formula, symmetry, theory, remark, result
CdCl2, R-3m, LDA, -, "volume of the unit cell (hexagonal axes, 9 atoms) 205.3 Å³; volume per atom 22.81 Å³"
CsCuF6, R-3m, r²SCAN, -, "unit cell volume (hexagonal axes, 24 atoms) 411.8 Å³; volume per atom 17.16 Å³"
rhombohedral GaRbH, R-3m, r²SCAN, -, cell volume (hexagonal axes) 431.3 Å³; number of formula units Z 6
orthorhombic Al4NiPtCu2, Pmmm, MACE-MPA-0 (machine-learned potential), doubtful: it relaxed to a cell whose proportions differ from the given one's by over 8%, conventional cell volume 106.3 Å³; number of formula units Z 1